| Formula | Symmetry | Method | Remark | Bulk modulus [GPa] | expt. |
|---|---|---|---|---|---|
| cubic KY3F10 | - | DFT-r2SCAN | - | 94 | - |
| CuBe2GaSe4 | I-42m | DFT-r2SCAN | - | 75 | - |
| Mo2O3F | Cmcm | r2SCAN+U | - | 194 | - |
| SrBiFeZrO6 | R3 | DFT-PBEsol | not the ground state | 129 | - |
| ZrTiNi2Sn2 | Pm | DFT-r2SCAN | - | 134 | - |
| Zr3Cu2Al4 | C2/m | DFT-r2SCAN | - | 122 | - |
| GeV4Te4S4 | F-43m | DFT-r2SCAN | - | 40 | - |
| Cu5Ge | Cmmm | DFT-r2SCAN | - | 151 | - |
| Sc4Au3Ge | R-3m | DFT-r2SCAN | - | 104 | - |
| Ag3Bi | Pmmn | DFT-PBEsol | - | 86 | - |
| AuSeO3 | P-1 | r2SCAN+rVV10 | - | 32 | - |
| KPtP | Pnma | DFT-PBEsol | - | 58 | - |
| α-CuInSe2 | - | HSE06+D3 | - | 66 | bulk modulus = 53.6 GPa (chalcopyrite) |
| VFe3Si2 | P-3m1 | DFT-r2SCAN | - | 239 | - |
| NiCuAl2 | Fm-3m | DFT-PBEsol | - | 155 | - |
| Rh7Zn5B3 | Pmma | DFT-r2SCAN | - | 208 | - |
| Sc3Ni2Zn3 | Cmcm | DFT-r2SCAN | - | 95 | - |
| ZnTiNb2O8 | P2 | DFT-r2SCAN | - | 175 | - |
| Mn4Au2CN | P-3m1 | DFT-r2SCAN | - | 133 | - |
| SbTe2 | P3m1 | r2SCAN+D4 | - | 28 | - |
| Pr2Re3B6 | C2/c | DFT-r2SCAN | - | 222 | - |
| Cs3In2GaSb12 | C2 | DFT-r2SCAN | - | 15 | - |
| NaLa2NbO6 | R3 | DFT-PBEsol | - | 69 | - |
| Mg3Pd2Cu | P4/mmm | vdW-DF2 | - | 73 | - |